{"formula": "olivine-type Mg2SnS4", "case": "Sn self-interstitial (Sn(i))", "xc": "r2SCAN with HSE06 band edges", "remark": "further charges may be stable", "PL FWHM (300 K, hole capture, initial charge 0) [eV]": 0.38}
{"formula": "CsLuUS5", "sg": "Cmcm", "xc": "r2SCAN+rVV10", "E_f [eV per atom]": -1.79}
{"formula": "η-Hf3N2", "sg": "R-3m", "case": "spin-orbit: if heavy", "xc": "Ziman's formula (on r2SCAN's electron-phonon coupling, with PBEsol's spin-orbit correction)", "temperature coefficient of the phonon-limited resistivity at room temperature (r2SCAN, with any spin-orbit correction) [% per K]": 0.410}
{"formula": "FeGe(BO3)2", "sg": "P-1", "xc": "r2SCAN+U", "average on-site force constant of Fe [N/m]": 148, "average on-site force constant of Ge [N/m]": 425, "average on-site force constant of B [N/m]": 622, "average on-site force constant of O [N/m]": 365}
{"formula": "Na2 Nb1 O6 U1", "sg": "P4mm", "xc": "r2SCAN+U shifted to the HSE06 gap", "absorption threshold for vertical transitions at α = 1 μm⁻¹ [eV]": 3.66, "calculated offset of the absorption onset above the band gap [eV]": 0.07, "absorption threshold for vertical transitions at α = 10 μm⁻¹ [eV]": 5.18, "direct-transition absorption coefficient α(589 nm) [per μm]": 0.00, "ideal PCE at 0.5 μm absorber thickness (direct transitions only) [%]": 0.3}
{"formula": "CuCo5", "sg": "Cmmm", "case": "+2.25% biaxial strain in the (100) plane", "xc": "HSE03", "calculated energy gap [eV]": 0.00}
{"formula": "Gd2 Ge1 O5", "sg": "Pnma", "case": "300 K", "xc": "DFT-r2SCAN", "cubic anharmonic force as a percentage of the harmonic force at classical thermal displacements": 15, "four-phonon percentage of the total scattering rate of heat-carrying phonons": 4, "coherence contribution to lattice thermal conductivity in percent": 7}
{"formula": "Pb5 Se4 Te1", "sg": "C2/m", "case": "ε_[001] = +0.75%, uniaxial", "xc": "SevenNet-0 (machine-learned potential)", "softest optical mode frequency at q = 0 (negative if unstable) [cm⁻¹]": 31.38}